First-principles data

Formula  Space group  Theory  Magnetization M [μB/atom]
Cs2Li3InS4  P4_222  r²SCAN  0.00
RhAu3Sn4  P-3m1  r2SCAN+rVV10  0.00
Ce2BiN2  I4/mmm  r2SCAN+rVV10  0.00
Rb2Pt2Pb  Ibam  r²SCAN  0.00